First-principles data

* (001)-oriented ZnIr2Te surface (space group P4/nmm, No. 129), slab: large: RPBE adsorption energy of H by RPBE 0.08 eV, adsorption energy of OOH by RPBE 4.52 eV, adsorption energy of H less that of OOH by RPBE -4.44 eV
* (101)-oriented L10 ZnPt surface: RPBE adsorption energy of H by RPBE -0.26 eV
* ScNiIn (space group Pmma), (001) surface, slab: large: RPBE adsorption energy of H by RPBE -0.083 eV, adsorption energy of CO by RPBE -1.21 eV, adsorption energy of H less that of CO by RPBE 1.13 eV
* (100)-oriented AlNi2O4 surface (space group Fd-3m, No. 227): RPBE adsorption energy of H by RPBE -0.82 eV, adsorption energy of OOH by RPBE 4.124 eV, adsorption energy of H less that of OOH by RPBE -4.94 eV
* irarsite (IrAsS) (space group P213), (100) surface: RPBE adsorption energy of H by RPBE -0.37 eV
* (001)-oriented BiHf2 surface (space group I4/mmm, No. 139): RPBE (remark: relaxed again to a volume 8% larger than its try's) adsorption energy of H by RPBE 0.08 eV, adsorption energy of N by RPBE -0.40 eV, adsorption energy of H less that of N by RPBE 0.48 eV
* (210)-oriented MoHfSi surface (space group Pnma, No. 62): RPBE adsorption energy of H by RPBE -0.894 eV, adsorption energy of CO by RPBE -1.89 eV, adsorption energy of H less that of CO by RPBE 1.00 eV